First-principles data

According to r2SCAN, RbPdCr2O8 [P-3] has a me* of 3.90 m_0. At the HSE06 level, Rb3K3PbBr8 [R-3m, #166] shows a calculated band gap Eg of 4.78 eV. At the r2SCAN level, CuZr2Se4 [Fd-3m, #227] shows a η of the EFG at Se of 0.00. According to HSE06, RbTlCeF6 [P4_2nm, #102] has a calculated lowest direct bandgap of 3.61 eV, a calculated band gap in the presence of spin-orbit coupling of 3.51 eV and a calculated min. direct gap (incl. SOC) of 3.51 eV. At the r2SCAN level, AuO(201) [P4_2/mmc, #131] shows a WF of 5.81 eV. According to r2SCAN+rVV10, Ba3LaS4 [Cmmm, #65] has a calculated band gap Eg of 0.00 eV. At the r2SCAN level, CrAl3 [I4/mmm, #139] shows a closest Al–Al contact distance of 2.70 angstrom and a first-neighbor distance r(Cr–Al) of 2.70 angstrom. According to PBEsol, Fe2Al [P-3m1, #164] has a formation enthalpy of -0.21 eV/atom. At the N12-SX level, ordered CsRb0.5Na1.5As [R-3m, #166] shows a me* of 0.14 m_0. At the r2SCAN level, Zr5Ni2Au [P-4m2, #115] shows a volume per atom of 18.6 Å^3/atom. According to r2SCAN+rVV10, CsLa3SnTe3(010) [Pmmn, #59] has a surface energy γ of 0.43 J/m². According to PBEsol, a neutral F interstitial in BaTi2AlO6 [Cm] (30-atom cell) has a DOS within ~0.4 eV of EF of 0.321 states/eV per atom, a near-EF spin polarization of 48.67 %, a net spin magnetic moment per cell of 1.993 Bohr magnetons and a maximum spin magnetic moment on a single atom of 0.399 Bohr magnetons. At the r2SCAN+rVV10 level, C5H13ClN2O2 [P2_1, #4] shows a calculated lowest direct bandgap of 5.54 eV. At the r2SCAN level, the (111) surface of FeCo3 [Fm-3m] (ending in half a plane of Fe over Co) shows a magnetic moment within the atomic spheres of the uppermost Fe atoms of 3.15 Bohr magnetons and a magnetic moment within the atomic spheres of the uppermost Co atoms of 2.04 Bohr magnetons. At the r2SCAN level, CoSbP [P2_1/c, #14] shows a 3d-projected electron count per Co site in the occupied bands of 8.0, a DOS-weighted average of E − E_VBM over occupied Co 3d states of -2.24 eV, a 5s-projected electron count per Sb site in the occupied bands of 1.7, a DOS-weighted average of E − E_VBM over occupied Sb 5s states of -9.43 eV, a 5p-projected electron count per Sb site in the occupied bands of 3.2 and a DOS-weighted average of E − E_VBM over occupied Sb 5p states of -3.72 eV. According to r2SCAN+rVV10, non-crystalline tin indium oxide (In/(Sn+In) = 0.46) (remark: a learned potential made the glass) has an electronic dielectric constant εel of 4.36 and a zero-frequency dielectric constant of 15.6. At the BEEF-vdW level, NiCo2 [Fd-3m, #227] shows a DOS within ~0.2 eV of EF of 1.466 states/eV per atom, a near-EF spin polarization of -80.35 %, a G_VRH of 72.66 GPa, a Hill-averaged Young's modulus of 191.1 GPa, a C11 of 249.9 GPa and a C12 of 133.3 GPa. At the r2SCAN shifted to the HSE06 gap level, Np2Zr2O5Se2 [I4/mmm] shows a refractive index in the long-wavelength limit of 2.47, an electronic dielectric constant of 6.08, a n at 589 nm of 2.54, a Δn(λ → ∞) of 0.137, a birefringence (λ = 589 nm) of 0.131 and a direct optical absorption onset E_onset at 1 μm⁻¹ of 1.56 eV. According to r2SCAN+rVV10, C2/m NbSb2(20-1) on Fm-3m Cu(110), fit 4 has an interface separation energy of 2.16 J/m², a shortest interfacial contact distance of 2.44 angstrom and a work function of NbSb2 minus that of Cu of 0.295 eV. At the r2SCAN+rVV10 level, Rb2LiPdBr6 [R-3m, #166] shows a current spin polarisation P of 100 %. At the r2SCAN level, LaIn2Ge [P4/mmm, #123] shows a mean Bader atomic volume of lanthanum of 22.7 Å^3, a mean Bader atomic volume of indium of 25.9 Å^3 and a mean Bader atomic volume of germanium of 26.8 Å^3. At the r2SCAN level, La6Au2S [P2_1/c, #14] shows a density of states at the Fermi level with spin-orbit coupling of 0.95 per eV per atom. At the vdW-DF level, MgSbO2F [P2_1/m, #11] (-2% strain applied along the [001] axis) shows a total energy per atom referenced to zero strain of 1.019 meV/atom and an axial stress under uniaxial loading (tensile positive) of -1.089 GPa. According to r2SCAN+rVV10, Nb3SeI3Br3Cl [P3m1, #156] has a formation enthalpy of -1.02 eV/atom.